Compound & Space group & Functional & Theoretical nonpolar reference bandgap [eV] \\
\hline
Al1 Mg1 N1 O1 & Pca2₁ & r²SCAN & 3.06 \\